Crystal & Symmetry & Method & Largest Pockels coefficient [pm/V] & Largest n3r [pm/V] & Largest n3r over the permittivity along the field [pm/V] \\
\hline
ZnTeO4 & Pnc2 & r2SCAN meta-GGA & 1.77 & 16.7 & 1.48 \\
weberite Pb2Sb2O7 & Ima2 & r2SCAN meta-GGA & 2.14 & 24.1 & 1.07 \\